Calculated properties

compound	space group	functional	result
TaWCr2	#225	r2SCAN	unscreened plasma energy of free electrons 6.24 eV; lowest plasmon 16.93 eV; sunlight absorbed by an opaque piece 38 %; daylight through a 10 nm film 15 %; mean interband ε2 from 800 to 2500 nm 36
MnFe6P4	#187	r2SCAN	unscreened plasma energy of free electrons 3.08 eV; least unscreened plasma energy over polarisations 2.63 eV; lowest plasmon 22.17 eV; sunlight absorbed by an opaque piece 44 %; daylight through a 10 nm film 23 %; width of hyperbolic range 0.00 eV